compound	symmetry	system	functional	remark	result
IrGa₃	P4₂/mnm, #136	hole transport	r2SCAN + SOC	The undoped crystal's own electrons and holes change the coefficient by 10 μV/K or more up to 10²⁰ per cm³ at 300 K, up to 10²⁰ at 600 K and up to 10²¹ at 900 K, and the second set's often at heavier doping and lower temperature too. Those values, of which some even have their sign reversed, hang on the gap, and on giving electrons and holes the same relaxation time. HSE06 gives these bands no gap	thermopower S with 1e+18 carriers/cm³ at 300 K 33 μV/K; thermopower S with 1e+19 carriers/cm³ at 300 K 89 μV/K; thermopower S with 1e+20 carriers/cm³ at 300 K 213 μV/K; thermopower S with 1e+21 carriers/cm³ at 300 K 87 μV/K
YIn(PO₄)₂	I4̄m2, #119	at 600 K	r²SCAN	-	phonon thermal conductivity in the a direction inside one 100 nm grain 2.8 W m⁻¹ K⁻¹; b-axis lattice thermal conductivity of a single 100 nm grain 2.8 W m⁻¹ K⁻¹; lattice thermal conductivity along the c axis within a single 100 nm grain 3.7 W m⁻¹ K⁻¹
PbY₂O₄	Fd3̄m, #227	-	r2SCAN shifted to the HSE06 gap	-	refractive index in the long-wavelength limit 2.07; optical dielectric constant 4.30; index of refraction at 589 nm 2.14; Abbe number Vd 20; direct absorption edge (α = 1 μm⁻¹) 4.12 eV; calculated optical absorption onset relative to Eg 0.01 eV
Sc3HfNi8	R3m	-	r²SCAN	-	bare intraband plasma frequency ħω_p 2.90 eV; lowest bare plasma energy over all polarisations 2.60 eV; energy of the lowest plasmon mode 9.96 eV; −ε1/ε2 at 633 nm 0.86; solar absorptance αs (opaque) 34 %; luminous transmittance T_lum for a 10 nm thin film 22 %